Simulation summary

Compound; Symmetry; System; Method; Remark; Result
NbTiO4; I41md; -; PBEsol+DMFT; -; Sommerfeld coefficient 16.878 mJ/(mol K²)
glassy tantalum barium titanium tungsten oxide (Ba/(Ta+Ba+Ti+W) = 0.19, Ti/(Ta+Ba+Ti+W) = 0.17, W/(Ta+Ba+Ti+W) = 0.12); -; -; r2SCAN+rVV10; a learned potential made the glass; "S_vib(300 K) 2.61 k_B per atom; energy of zero-point motion 69.5 meV/atom"
InCuHo; P-62m; -; r²SCAN; -; "constant-volume heat capacity at 50 K 33.9 J/(mol K); constant-volume heat capacity at 100 K 59.1 J/(mol K); constant-volume heat capacity at 200 K 70.2 J/(mol K); constant-volume heat capacity at 298 K 72.6 J/(mol K); constant-volume heat capacity at 600 K 74.4 J/(mol K); constant-volume heat capacity at 1000 K 74.7 J/(mol K)"
Sc2Co3Ga5; Ibam; -; r²SCAN; -; "energy above hull (E_hull) 47 meV/atom; cohesive energy per atom 4.06 eV per atom; electronic DOS g(EF) 0.35 per eV per atom; unrenormalised electronic heat capacity coefficient 8.2 mJ/(mol K²); calculated density 6.84 g/cm^3"
Y4CoSb; P21/m; -; r²SCAN; -; "energy above hull (E_hull) 78 meV/atom; cohesive energy per atom 4.42 eV per atom; electronic DOS g(EF) 0.43 per eV per atom; unrenormalised electronic heat capacity coefficient 6.06 mJ/(mol K²); calculated density 5.53 g/cm^3; heat of formation with spin-orbit effects included -0.462 eV per atom"
Sn4Co; P4/nbm; biaxially strained by -0.5% in the (001) plane; PBEsol+DMFT; -; Sommerfeld coefficient 6.275 mJ/(mol K²)
Nb2Pt; C2/m; -; PBEsol+DMFT; -; Sommerfeld coefficient 5.613 mJ/(mol K²)
RhPt2Cu; Pmmm; on the lattice of CoPt2Cu; PBEsol+DMFT; -; Sommerfeld coefficient 13.380 mJ/(mol K²)
CoFe2ScC; P4/mmm; -; r²SCAN; -; "energy above hull (E_hull) 285 meV/atom; cohesive energy per atom 5.20 eV per atom; electronic DOS g(EF) 0.50 per eV per atom; unrenormalised electronic heat capacity coefficient 5.95 mJ/(mol K²); calculated density 6.42 g/cm^3"
Al2PdIrSr; P4/nmm; -; r²SCAN; -; "energy above hull (E_hull) 40 meV/atom; cohesive energy per atom 4.83 eV per atom; electronic DOS g(EF) 0.46 per eV per atom; unrenormalised electronic heat capacity coefficient 5.45 mJ/(mol K²); calculated density 7.54 g/cm^3; heat of formation with spin-orbit effects included -0.771 eV per atom"
L10 CoPt; P4/mmm; +3.38% shear strain between [100] and [001]; PBEsol+DMFT; -; Sommerfeld coefficient 44.74 mJ/(mol K²)
ScTi2Co3; P4/mmm; -; PBEsol+DMFT; -; Sommerfeld coefficient 22.578 mJ/(mol K²)
La2AlGe2; C2/c; -; r²SCAN; -; "energy above hull (E_hull) 58 meV/atom; cohesive energy per atom 4.64 eV per atom; electronic DOS g(EF) 0.49 per eV per atom; unrenormalised electronic heat capacity coefficient 5.75 mJ/(mol K²); calculated density 6.08 g/cm^3"
MgCr2Pd8; C2/m; -; r²SCAN; -; "energy above hull (E_hull) 17 meV/atom; cohesive energy per atom 4.03 eV per atom; electronic DOS g(EF) 0.78 per eV per atom; unrenormalised electronic heat capacity coefficient 20.1 mJ/(mol K²); calculated density 9.93 g/cm^3"
In2ZnMg6; P42/mnm; -; r²SCAN; -; "energy above hull (E_hull) 48 meV/atom; cohesive energy per atom 1.91 eV per atom; electronic DOS g(EF) 0.35 per eV per atom; unrenormalised electronic heat capacity coefficient 7.47 mJ/(mol K²); calculated density 3.79 g/cm^3"
V3MoMn4; Pmmm; -; r²SCAN; -; "energy above hull (E_hull) 71 meV/atom; cohesive energy per atom 4.17 eV per atom; electronic DOS g(EF) 0.72 per eV per atom; unrenormalised electronic heat capacity coefficient 13.52 mJ/(mol K²); calculated density 7.13 g/cm^3"